Computed values

Formula; Space group; Theory; Remark; Net magnetic moment [μB/atom]
TbTe; Fm-3m; r2SCAN; 4f moments left out; 0.00